First-principles data

AlAcBaS4 [P2_1/m] was studied in r2SCAN+rVV10, where its average volume per atom equals 26.5 Å³/atom.